Calculations on columbite-type calcium metaniobate (010)/scheelite-type calcium tungstate (001) with r2SCAN+rVV10 yield a work of interfacial separation of 1.54 J m-2, a shortest interatomic distance across the interface of 2.09 Å and an interface dipole potential of 0.412 eV. With r2SCAN+rVV10, we obtain for hexagonal AuSn(10-10)/trigonal MgBe2N2(10-11) (remark: this method failed a lab check: work of separation) a work of interfacial separation of 0.53 J m-2. With r2SCAN+rVV10, we obtain for hexagonal molybdenum diselenide (0001)/trigonal tin disulfide (0001) a work of interfacial separation of 0.275 J m-2, a shortest interatomic distance across the interface of 3.50 Å and an interface dipole potential of -0.0724 eV. Calculations on cubic iridium(110)/tetragonal dicobalt boride (101) with r2SCAN+rVV10 yield a work of interfacial separation of 5.54 J m-2, a shortest interatomic distance across the interface of 2.06 Å and a Φ(Ir) − Φ(Co2B) of 0.491 eV. With r2SCAN+rVV10, we obtain for hafnium carbide (001) covered by barium(110) a work of separation (WoS) of 1.18 J m-2, a min(W_sep, 2γ_metal) of 0.80 J m-2, a contact angle θ of 0 degrees and a vertical distance across the interface of 2.81 Å. With r2SCAN+rVV10, we obtain for tetragonal lanthanum oxybromide (001)/tetragonal lead chlorofluoride (001) a work of interfacial separation of 0.472 J m-2, a shortest interatomic distance across the interface of 3.27 Å and an interface dipole potential of 0.0287 eV. With r2SCAN+rVV10, we obtain for Fddd Sc2Se3(001) on Fm-3m NaI(100), fit 2 a work of interfacial separation of 0.341 J m-2, a shortest interatomic distance across the interface of 2.86 Å and an interface dipole potential of 0.992 eV. With r2SCAN+rVV10, we obtain for R-3m BaGeF6(01-12) on C2/m MgV2O6(001) a work of interfacial separation of 0.585 J m-2, a shortest interatomic distance across the interface of 2.29 Å and an interface dipole potential of -0.688 eV. Calculations on Cd(0001) on B-ended NbB2(0001) (aluminium diboride structure) with r2SCAN+rVV10 yield a work of separation (WoS) of 1.80 J m-2, a contact angle θ of 0 degrees and a vertical distance across the interface of 2.33 Å. Calculations on Pb-terminated lead titanate (100) covered by CuAu(101) with r2SCAN+rVV10 (remark: this method failed a lab check: a work of adhesion's change between two substrates) yield a work of separation (WoS) of 0.73 J m-2, a min(W_sep, 2γ_metal) of 0.73 J m-2 and a contact angle θ of 119 degrees. Calculations on diamond-type carbon(110) covered by nickel(111) with r2SCAN+rVV10 (remark: this method failed its lab check) yield a work of separation (WoS) of 5.06 J m-2, a min(W_sep, 2γ_metal) of 4.94 J m-2 and a contact angle θ of 0 degrees. Experiment gives Ni on C (graphite) a work of adhesion of 2.985 J/m² (1773 K, liquid metal, not carbon-saturated, wetting angle). Calculations on I4/mcm KN3(001) on Fm-3m PbSe(100) with r2SCAN+rVV10 yield a work of interfacial separation of 0.36 J m-2, a shortest interatomic distance across the interface of 2.89 Å and an interface dipole potential of -0.29 eV. With r2SCAN+rVV10, we obtain for tantalum nitride (10-11) [P-6m2]/rhombohedral SnSb2Te4(0001) (remark: this method failed a lab check: work of separation) a work of interfacial separation of 2.15 J m-2. Calculations on orthorhombic calcium chloride (010)/cubic yttrium oxide (110) with r2SCAN+rVV10 yield a work of interfacial separation of 0.92 J m-2, a shortest interatomic distance across the interface of 2.20 Å and an interface dipole potential of 2.41 eV. With r2SCAN+rVV10, we obtain for cubic SrHg(110)/cubic indium oxide (110) (remark: this method failed a lab check: work of separation) a work of interfacial separation of 1.85 J m-2. With r2SCAN+rVV10, we obtain for tetragonal zirconium dihydride (101)/orthorhombic tungsten diphosphide (111) a work of interfacial separation of 2.40 J m-2, a shortest interatomic distance across the interface of 1.86 Å and a Φ(ZrH2) − Φ(WP2) of -0.77 eV. With r2SCAN+rVV10, we obtain for P21/m Pt6Si5(001) on P21/c LaVO4(010) (remark: this method failed a lab check: work of separation) a work of interfacial separation of 0.98 J m-2. Calculations on cubic rubidium bromide (100)/monoclinic Zn3Mo2O9(101) with r2SCAN+rVV10 yield a work of interfacial separation of 0.379 J m-2, a shortest interatomic distance across the interface of 2.48 Å and an interface dipole potential of -1.04 eV. With r2SCAN+rVV10, we obtain for P63/mmc BN(0001) on Pbcn CaB2O4(101) a work of interfacial separation of 0.249 J m-2, a shortest interatomic distance across the interface of 1.67 Å and an interface dipole potential of 0.547 eV. With r2SCAN+rVV10, we obtain for C2/m Sr2Ru3O10(100) on Fm-3m Au(110), fit 3 a work of interfacial separation of 1.05 J m-2, a shortest interatomic distance across the interface of 2.07 Å and a Φ(Sr2Ru3O10) − Φ(Au) of -0.957 eV. Calculations on P63/mmc InGaO3(0001) on Pnma LaYO3(110) with r2SCAN+rVV10 yield a work of interfacial separation of 2.71 J m-2, a shortest interatomic distance across the interface of 1.81 Å and an interface dipole potential of 1.24 eV. With r2SCAN+rVV10, we obtain for tetragonal Zr2Ni(101)/tetragonal tungsten disilicide (101) a work of interfacial separation of 4.20 J m-2, a shortest interatomic distance across the interface of 2.27 Å and a Φ(Zr2Ni) − Φ(WSi2) of -1.57 eV. With r2SCAN+rVV10, we obtain for orthorhombic ZrPtGe(001)/B1 cadmium oxide (100) (remark: this method failed a lab check: work of separation) a work of interfacial separation of 1.91 J m-2. Calculations on body-centered cubic tantalum(110)/rhombohedral barium titanate (11-20) with r2SCAN+rVV10 (remark: this method failed a lab check: work of separation) yield a work of interfacial separation of 2.20 J m-2.